Simulation summary

According to GGA-PBEsol, intermetallic SrTiPd₂Al (space group I-4m2, No. 119) has a frequency of the lowest Γ-point optical mode (negative values denote imaginary frequencies) of 113.9 cm⁻¹, a 300 K lattice-scattering resistivity in the basal plane of 89.09 uOhm cm, a phonon-limited electrical resistivity ρc at 300 K of 186.6 uOhm cm, a λ of 0.764 and an electron MFP at 300 K of 1.611 nm. At the r²SCAN level, Al₄NP₂Sb (space group P-4m2, No. 115) shows a frequency of the lowest Γ-point optical mode (negative values denote imaginary frequencies) of 72.20 cm⁻¹. At the r²SCAN level, intermetallic TaRh₂Cu (space group Pmmm, No. 47) shows a frequency of the lowest Γ-point optical mode (negative values denote imaginary frequencies) of 115.4 cm⁻¹. According to PET-OMat-S (machine-learned potential), BaFeRhP2 (space group I-4m2) (+0.5% uniaxial strain along [001]) has a frequency of the lowest Γ-point optical mode (negative values denote imaginary frequencies) of 82.10 cm⁻¹. At the HSE level, YMn2GeSi (space group I4mm) (remark: doubtful) shows a frequency of the lowest Γ-point optical mode (negative values denote imaginary frequencies) of 142.4 cm⁻¹. According to PET-MAD-S 1.6 (machine-learned potential), CaZn2Ga4 (space group I4/mmm) has a frequency of the lowest Γ-point optical mode (negative values denote imaginary frequencies) of -48.53 cm⁻¹. At the GGA-PBEsol level, the titanium iridium germanide TiIrGe (space group P-6m2, No. 187) (uniaxially strained by +1.5% along [0001], zero transverse strain) shows a frequency of the lowest Γ-point optical mode (negative values denote imaginary frequencies) of 106.1 cm⁻¹. According to r²SCAN, the strontium magnesium copper silicide SrMgCu₂Si₂ (space group P-3m1, No. 164) has a frequency of the lowest Γ-point optical mode (negative values denote imaginary frequencies) of 99.94 cm⁻¹. According to GGA-PBEsol, CaCu3B2 (space group P6/mmm) has a frequency of the lowest Γ-point optical mode (negative values denote imaginary frequencies) of 147.1 cm⁻¹. At the r²SCAN level, the tungsten germanide W₃Ge (space group Pm-3n, No. 223) shows a frequency of the lowest Γ-point optical mode (negative values denote imaginary frequencies) of 103.8 cm⁻¹. According to Stillinger-Weber (force field), Cd₄Hg₂S₄TeSe (space group P1, No. 1) has a frequency of the lowest Γ-point optical mode (negative values denote imaginary frequencies) of 63.59 cm⁻¹. According to MACE-MPA-0 (machine-learned potential), Ta4CuAgAl6 (space group C2/m) has a frequency of the lowest Γ-point optical mode (negative values denote imaginary frequencies) of 69.45 cm⁻¹.